Simulation summary

bismuth niobate (space group No. 2) / DFT-r2SCAN / highest polar longitudinal frequency: 872 cm-1
Ti4Ni2In5 (space group No. 10) / DFT-r2SCAN / magnetic moment: 0.0 μB per atom
IrO2 (space group P42/mnm), +2% uniaxial strain along [110] / DFT-r2SCAN / electron-phonon coupling constant λ: 0.171 / electrons' mean free path at 300 K: 14.45 nm
KTlFeBr5 (space group No. 15) / r2SCAN + SOC / magnetic anisotropy constant: 0.10 MJ/m³ / magnetic anisotropy energy: 0.17 meV per magnetic atom
AuIn (space group P63/mmc), (10-10) surface, 11.2 Å film / DFT-HSE06 / density of states within about 0.2 eV of the Fermi level: 0.331 states/eV per atom
AgCuCdSiTe4(101) surface (space group No. 82), half a plane of Cd termination above Te, from the bulk band edges / DFT-HSE06 / surface electron affinity: 4.2 eV
Al5As2Sb3 (space group No. 44) / DFT-PBEsol (remark: doubtful: two programs disagree under PBEsol) / electron effective mass: 0.36 electron masses
Ba2LaAsO6 (space group Fm-3m) / DFT-r2SCAN / nearest neighbours (As–O): 1.86 Å / nearest neighbours (La–O): 2.35 Å / nearest neighbours (Ba–O): 2.98 Å